DFT results

Formula, Space group, Method, OH* binding free energy ΔG_OH [eV], η_OER [V], ΔG(OH* → O*) [eV], Absolute deviation of ΔG_O − ΔG_OH from 1.6 eV [eV]
triclinic iron oxide Fe8O9, P-1, r²SCAN+U, 0.49, 0.85, 2.08, 0.48